HSE gives HgMg4SeTe4 in #44 a unit cell volume (20 atoms) of 652.8 Å³. LDA gives IrRu3 in #25 a unit cell volume of 52.78 Å³ and a number of formula units Z of 1. HISS gives bismuth niobate in #36 a unit cell volume of 329.6 Å³ and a number of atoms in the cell of 24. LDA predicts that GaBAsSb in #24 has a cell volume (Z = 4) of 314.0 Å³. r2SCAN+rVV10 predicts that NbTaLi2O4 in #51 has a conventional cell volume (16 atoms) of 150.6 Å³. MACE-MPA-0 (machine-learned potential) gives WC-type molybdenum phosphide a unit-cell volume (2 atoms) of 28.38 Å³ and a volume per atom of 14.19 Å³. r²SCAN predicts that Ga6AuSr in #123 has a cell volume V (8 atoms) of 161.1 Å³. r2SCAN+SOC gives Ga2ZrLuLa in #119 a volume of the conventional unit cell of 248.5 Å³ and a number of atoms in the cell of 10. HSE gives AlSc3O in #221 a volume of the conventional unit cell (Z = 1) of 83.22 Å³. SevenNet-0 (machine-learned potential) gives SnSi2O6 in #15 a volume of the conventional unit cell (Z = 4) of 453.8 Å³ and a volume per atom of 12.61 Å³. GGA-PBEsol gives kesterite-type ZnCu2GeTe4 a conventional cell volume (Z = 2) of 425.1 Å³. SevenNet-l3i5 (machine-learned potential) predicts that ZrTiAs2 in P63mc has a unit cell volume of 153.6 Å³ and a number of formula units Z of 2.